DFT results

Sc5Sb2As2 in Cmce, #64 / r²SCAN / EFG tensor eigenvalue Vzz for Sb: -6.45 ×10²¹ V/m² / ηQ(Sb): 0.68 / modulus of the antimony nuclear quadrupole coupling e²Qq/h: 84.6 MHz / highest pure quadrupole resonance frequency of antimony: 23.6 MHz / EFG tensor eigenvalue Vzz for As: -1.15 ×10²¹ V/m² / ηQ(As): 0.47
ScNi2Sb in P63/mmc / r²SCAN / unscreened free-electron (Drude) plasma energy: 3.79 eV / minimum unscreened plasma energy over polarizations: 2.07 eV / energy of the lowest-lying plasmon: 14.82 eV / αs (opaque sample): 47 % / T_vis of a 10 nm film: 35 % / hyperbolic bandwidth: 0.17 eV
NbN (100) contact to 1L PtSe2 / r2SCAN+rVV10 / work of separation without relaxation: 1.63 J/m² / interlayer distance: 2.65 Å / work function Φ of the contact: 3.20 eV / E_vac(with sheet) − E_vac(without sheet): 1.50 eV
C13H13NOS in Pc / r2SCAN+rVV10 / mean atoms-in-molecules (AIM) charge on C: 0.03 e / mean atoms-in-molecules (AIM) charge on H: 0.16 e / mean atoms-in-molecules (AIM) charge on O: -1.23 e / mean atoms-in-molecules (AIM) charge on N: -1.23 e / mean atoms-in-molecules (AIM) charge on S: 0.00 e
BaCu2Te2 (barium copper telluride) in Pnma, #62, (010) slab, 8.8 Å thick film / HSE / calculated minimum vertical band gap: 1.954 eV
Rb2GeCl2F4 in C2/m, #12 / r²SCAN / calculated minimum vertical gap between the valence and conduction bands: 5.37 eV
ordered InSb0.25As0.75 in P-43m, #215, (110) slab, top layer In2SbAs, then In2As2 and, on the other side, top layer In2As2, then In2SbAs / r2SCAN+rVV10 / mean surface excess energy per unit area: 0.63 J/m² / azimuthally averaged mean surface stress (tensile > 0): 0.5 N/m
monoclinic ZrO2 in P21/c, C on O's site next to Hf on Zr's site / HSE (remark: C_O–Hf_Zr(+6) may not be converged; C_O(+6) may not be converged) / pairing energy ((C_O–Hf_Zr)⁶⁺ from C_O⁶⁺ + Hf_Zr⁰, energy cost of separating the pair): 0.04 eV
Mg-Rh-Ir compound Mg6RhIr in Pmm2, #25 / r²SCAN / 4d-projected electron count per Rh site in the occupied bands: 9.0 / DOS-weighted average of E − EF over occupied Rh 4d states: -2.08 eV / 5d-projected electron count per Ir site in the occupied bands: 8.8 / DOS-weighted average of E − EF over occupied Ir 5d states: -2.27 eV
GaV2Te4 (gallium vanadium telluride) in C2/m, #12 / r2SCAN+rVV10 / (ρλ)_max (worst transport axis): 125 ×10⁻¹⁶ Ω m²
CdSnGeO5 in C2/c, #15 / r²SCAN / density-of-states mass of conduction electrons: 0.27 mₑ / effective density of states for electrons at T = 300 K: 3.5e+18 cm⁻³ / energy separation to the next conduction band: 3.47 eV / hole eff. mass: 5.5 mₑ / valence-band density-of-states effective mass: 15 mₑ / effective density of states for holes at T = 300 K: 1.5e+21 cm⁻³
ordered GaTe0.5S0.5 in P3m1, #156, ordering with P3m1 symmetry, 17% of pairs unlike / rev-vdW-DF2 / energy per atom referenced to the P63mc atomic arrangement: 0.222 meV atom⁻¹
Ti-Pt-Au compound Ti2PtAu in P4/mmm, #123 / r²SCAN / Curie–Weiss temperature: 317 K
La2OSe2 in Ibam, #72 / r²SCAN / band-gap shift per unit pressure: -29.8 meV/GPa / calculated bandgap volume deformation potential αV: 2.13 eV / calculated change in the smallest direct energy gap per unit volumetric strain: 2.09 eV / bulk modulus: 71.5 GPa
Bi2MnTe4 in R-3m / revPBE (remark: it relaxed far from the starting structure; from a calculation that gave no moduli) / single-crystal elastic constant C11: 39.9 GPa / single-crystal elastic constant C12: 11.5 GPa / single-crystal elastic constant C13: 0.1 GPa / single-crystal elastic constant C33: 0.5 GPa / single-crystal elastic constant C44: 0.1 GPa / single-crystal elastic constant C66: 14.2 GPa
NaCuGe2Te3 in P6_3mc, #186 / HSEsol / E_f: -0.28 eV/atom